First-principles data

At the r²SCAN+rVV10 level, hexagonal Y₆PtTe₂ (No. 189) shows a maximum ρλ over the transport axes of 59.0 ×10⁻¹⁶ Ω m² and a spin polarisation of the current of 60 %.

According to r²SCAN, orthorhombic Ba₆NiAu₂ (No. 58) has a maximum ρλ over the transport axes of 65.7 ×10⁻¹⁶ Ω m².

According to r²SCAN, monoclinic Ag₃S₂Br₂ (No. 12) has a maximum ρλ over the transport axes of 79.9 ×10⁻¹⁶ Ω m².

At the r²SCAN level, orthorhombic LaNbN₂ (No. 62) shows a maximum ρλ over the transport axes of 34.3 ×10⁻¹⁶ Ω m².

According to r²SCAN, Ba2Sr7 (P-3m1) has a maximum ρλ over the transport axes of 63.1 ×10⁻¹⁶ Ω m².

According to r²SCAN, tetragonal Y₂TiPt₄Al₃ (No. 115) has a maximum ρλ over the transport axes of 377 ×10⁻¹⁶ Ω m².

At the r²SCAN+rVV10 level, orthorhombic CsBeMnSe₃ (No. 63) shows a maximum ρλ over the transport axes of 384 ×10⁻¹⁶ Ω m² and a spin polarisation of the current of 100 %.

According to r²SCAN, monoclinic CoNi₅ (No. 12) has a maximum ρλ over the transport axes of 8.55 ×10⁻¹⁶ Ω m² and a spin polarisation of the current of 50 %.

At the r²SCAN level, Rh2SiAs (Pmc21) shows a maximum ρλ over the transport axes of 47.9 ×10⁻¹⁶ Ω m².

According to r²SCAN, Lu2Ni2In (Cmmm) has a maximum ρλ over the transport axes of 29.2 ×10⁻¹⁶ Ω m².

At the r²SCAN level, tetragonal Nb₅AlAs₂ (No. 140) shows a maximum ρλ over the transport axes of 24.0 ×10⁻¹⁶ Ω m².

According to r²SCAN, monoclinic Fr₂Tl₂Pb (No. 15) has a maximum ρλ over the transport axes of 267 ×10⁻¹⁶ Ω m².